Computed values

beta-InSe, holes; PBEsol on HSE06 bands with spin–orbit coupling; all-valley density-of-states mass m_DOS at room temperature 0.65 m0; effective density of states (300 K) 1.3 ×10¹⁹ per cm³; S (model, 1e18 cm⁻³, 300 K) 400 μV K⁻¹; modeled maximum power factor at room temperature 8.3 μW/(cm K²); high-frequency relative permittivity 6.80; static dielectric constant ε0 9.3
luzonite-type Ga3InP4, holes; PBEsol on HSE06 bands with spin–orbit coupling; all-valley density-of-states mass m_DOS at room temperature 0.94 m0; effective density of states (300 K) 2.3 ×10¹⁹ per cm³; S (model, 1e18 cm⁻³, 300 K) 440 μV K⁻¹; modeled maximum power factor at room temperature 23 μW/(cm K²); high-frequency relative permittivity 9.20; static dielectric constant ε0 11.5
CuAu-ordered GaInP2, holes; PBEsol on HSE06 bands with spin–orbit coupling; all-valley density-of-states mass m_DOS at room temperature 0.49 m0; effective density of states (300 K) 0.86 ×10¹⁹ per cm³; S (model, 1e18 cm⁻³, 300 K) 390 μV K⁻¹; modeled maximum power factor at room temperature 20 μW/(cm K²); high-frequency relative permittivity 9.20; static dielectric constant ε0 11.9
2H delafossite AlCuO2, electron transport; PBEsol on HSE06 bands; all-valley density-of-states mass m_DOS at room temperature 0.80 m0; effective density of states (300 K) 1.8 ×10¹⁹ per cm³; S (model, 1e18 cm⁻³, 300 K) -420 μV K⁻¹; modeled maximum power factor at room temperature 10 μW/(cm K²); high-frequency relative permittivity 4.70; static dielectric constant ε0 8.5